formula; symmetry; system; theory; surface ionization energy [eV]
ordered Hg0.5Cd0.5O; C2/m; (11-1) slab; r2SCAN+rVV10; 5.5
GeSi2N4; P2_1/m; (001) slab, slab thickness = 13.6 Å; RPBE+D3; 5.7